DFT results

r2SCAN gives Y6Lu5PbO18 (#6) a magnetic moment per atom of 0.00 Bohr magnetons per atom.

r2SCAN gives GaKBr6 (#1) ([001] axis strained by -3%, remaining dimensions unchanged) (remark: doubtful) a mh* (harmonic average over directions) of 2.465 m_e.

r2SCAN+rVV10 shifted to the HSE06 gap predicts that C12H15BN2 (#11) has an E_onset (direct absorption, α = 1/μm) of 4.19 eV, a computed E_onset − Eg of 0.21 eV, an E_onset (direct absorption, α = 10/μm) of 4.35 eV, a coefficient of direct absorption for 589 nm light of 0.00 per μm and a theoretical maximum power conversion efficiency of a 0.5 μm thick solar cell from direct absorption of 0.0 %.

r2SCAN gives In4FeMg (#51) a largest magnetic moment from the spin density integrated over an atomic sphere of 2.44 μB.

r2SCAN gives NiBi4S7 (#12) an electron effective mass for density of states calculations of 4.3 m_e, an effective DOS Nc (T = 300 K) of 2.2e+20 cm⁻³, an energy difference from the first conduction band to the next with the same spin of 0.15 eV, a mh* of 1.5 m_e, a hole DOS effective mass of 2.1 m_e and a valence-band effective DOS at room temperature of 7.8e+19 cm⁻³.

PBEsol+DMFT predicts that LuCu2O4 (I41/a) has a highest long-lived on-site d-electron moment in the paramagnetic (PM) phase of 0.331 μB and a max. d-shell μ_inst of 0.862 μB.

r2SCAN+rVV10 gives 6H-CdI2 (#156) (temperature: 300 K) a lattice thermal conductivity κL of 1.0 W m-1 K-1, a lattice thermal conductivity without isotope scattering of 1.0 W m-1 K-1, a phonon thermal conductivity for a grain size of 100 nm of 0.83 W m-1 K-1, a thermal diffusivity α (lattice only) of 0.87 mm²/s, a CV per unit volume of 1.14 MJ/(m³ K) and a heat-capacity-weighted anharmonic linewidth-to-frequency ratio in percent of 6.3.

r2SCAN predicts that USrS3 (#62) has a U-site μ_spin magnitude (incl. SOC) of 1.80 μB and a total spin moment (SOC included) of 1.89 μB per formula unit.

r2SCAN gives Rh2LaAs2 (#139) an interband contribution to ε2 at 3 eV of 9.0 and an interband contribution to ε2 at 5 eV of 8.3.

r2SCAN+rVV10 with HSE06 band edges predicts that a Pm-3m PrCd(110) contact on P6_3mc AlN(11-20) (remark: this method failed a lab check: a barrier's change between two metals on one substrate; 4f levels left out) has an n-type barrier height of 2.59 eV and a p-type barrier height of 3.06 eV.

HSE06 gives LiNbO3-type TiMgO3 (#161) a computed bandgap energy of 5.11 eV. As measured, TiMgO3 (geikielite, R-3) has a band gap of 3.7 eV.

r2SCAN gives IrMo4Zr9 (#194) a n(Zr 4d) per atom summed over filled states of 3.0, a mean energy of the filled zirconium 4d states measured from the Fermi level of -1.63 eV, a n(Mo 4d) per atom summed over filled states of 5.3, a mean energy of the filled molybdenum 4d states measured from the Fermi level of -2.00 eV, a n(Ir 5d) per atom summed over filled states of 8.0 and a mean energy of the filled iridium 5d states measured from the Fermi level of -3.56 eV.

r2SCAN predicts that Sc3O4F (#36) has a computed bandgap energy of 5.15 eV.

BLYP gives Cu2PtMn (#139) a DOS near EF (about ±0.2 eV) of 0.425 states/eV per atom, a Fermi-surface average of vF of 5.688 10⁵ m/s, a spin polarisation in the vicinity of the Fermi level of -19.45 % and a largest local spin magnetic moment μ_spin of 3.632 μB.

rev-vdW-DF2 gives a neutral Se vacancy (next to 1 Sn and 2 Ti) in PtSn2TiSe8 (#10) (relative to the pure elements, supercell of 24 atoms) (remark: doubtful: it includes the strain energy of another functional's geometry) a formation energy E_f of 1.27 eV.

r2SCAN+rVV10 gives SrAs2Se4 (P1) an electron mass 4° off the a-axis of 0.15 m_e, a me* at 3° from the ab-plane normal of 0.79 m_e and an electron effective mass at 16° from the normal to the ac plane of 1.1 m_e.

r2SCAN+rVV10 predicts that Pna21 ZnGeN2(010) on F-43m ZnS(100) has a work of separation W_sep of 1.67 J/m², a shortest interatomic distance across the interface of 1.89 Å and an interfacial dipole of 0.81 eV.

HSE06 gives BaGe2Te4 (I4/m) a computed band gap including spin-orbit coupling of 0.00 eV.

r2SCAN gives LaAuIn6 (P4/mmm) a density of states at the Fermi level with spin-orbit coupling of 0.24 per eV per atom.

r2SCAN gives Au2PdSr6N (#14) a volume per atom of 30.7 A^3/atom.

r2SCAN predicts that Pt3AcLi2 (#191) has a volumetric mass density of 13.07 g/cc, an energy relative to competing phases of -50 meV atom⁻¹, an atomisation energy per atom of 4.85 eV/atom and an electronic density of states at the Fermi level N(EF) of 0.46 per eV per atom.

r2SCAN gives Sr3(BO3)P (P63/mmc) a bulk modulus B0 of 61 GPa.

r2SCAN+rVV10 predicts that Tl2Se5 (#12) has an electron mass 10° off the a-axis of 0.13 m_e, a me* at 10° from the ab-plane normal of 0.23 m_e and an electron m* (∥ b) of 0.27 m_e.

r2SCAN+rVV10 predicts that SnPtF6 (#12) has a vibrational free energy F_vib at T = 50 K of 53 meV atom⁻¹, a vibrational free energy F_vib at T = 100 K of 50 meV atom⁻¹, a vibrational free energy F_vib at T = 200 K of 35 meV atom⁻¹, a vibrational free energy F_vib at T = 298 K of 12 meV atom⁻¹, a vibrational free energy F_vib at T = 600 K of -98 meV atom⁻¹ and a vibrational free energy F_vib at T = 1000 K of -300 meV atom⁻¹.